Formula, Symmetry, System, Method, Remark, Result
BaSF6, C2, -, r²SCAN+SOC, -, valence spin splitting 16 meV; conduction spin splitting 0.00 meV
LiCo2S4, Fd-3m, -, DFT-r2SCAN, -, energy of formation -0.64 eV/atom
Ag2SbBS4, Pmn21, -, DFT-r2SCAN, -, elastic constant (C11) 150 GPa; elastic constant (C12) 35.2 GPa; elastic constant (C13) 38.7 GPa; elastic constant (C22) 80.1 GPa; elastic constant (C23) 35.5 GPa; elastic constant (C33) 108 GPa
B2 ZrCo (100) surface, Pm-3m, "outermost layer a half-occupied layer of Zr, subsurface Co", DFT-r2SCAN, -, tensile surface stress averaged over directions 0.9 N/m
Cu2ZnSnTeSe3, Cm, -, r²SCAN+SOC, "The undoped crystal's own electrons and holes change the coefficient by 10 μV/K or more up to 10¹⁹ per cm³ at 300 K, up to 10²⁰ at 600 K and up to 10²⁰ at 900 K, and the second set's often at heavier doping and lower temperature too. Those values, of which some even have their sign reversed, hang on the overlap, and on giving electrons and holes the same relaxation time. r2SCAN can close a real gap. HSE06 gives these bands a gap of 0.48 eV", "undoped conductivity over relaxation time (third, 300 K) 0.72 ×10¹⁸ per Ω m s; undoped conductivity over relaxation time (third, 600 K) 2.2 ×10¹⁸ per Ω m s; undoped conductivity over relaxation time (third, 900 K) 4.4 ×10¹⁸ per Ω m s"
Ba2YF7, P21/c, at 300 K, DFT-r2SCAN, -, lattice thermal conductivity (a) 1.3 W/(m K); lattice thermal conductivity (b) 1.3 W/(m K); lattice thermal conductivity (c) 1.4 W/(m K)
La2Ir2Pt2P3, I-4m2, -, DFT-r2SCAN, -, calculated band gap with spin-orbit coupling 0.00 eV
C13H20N2O, P-1, "H vacancy, site 2i at 0.09 0.23 0.51", r²SCAN+rVV10 with HSE06 band edges, -, zero phonon line (hole capture at charge -1) 3.91 eV; relaxation energy (hole capture at charge -1) 0.57 eV; mean phonon energy (hole capture at charge -1) 117 meV; classical barrier to nonradiative capture (hole capture at charge -1) 4.85 eV; emission peak if radiative (hole capture at charge -1) 3.33 eV; emission width at 300 K (hole capture at charge -1) 0.61 eV
ZrTa3Al2C2 (11-20) surface, P3m1, 4.7 Å film, DFT-r2SCAN, -, calculated band gap 0.00 eV
ZrSiTe, P4/nmm, -, r²SCAN+rVV10, -, permittivity at 633 nm (ε1) 9.8; permittivity at 633 nm (ε2) 10
Hf3Zr3In, P63/m, -, r²SCAN+SOC, -, density of states within about 0.4 eV of the Fermi level 0.937 states/eV per atom
Sr4In2Ga, R-3m, -, DFT-r2SCAN, -, site moments (In) 0.28 μB; site moments (Ga) -0.21 μB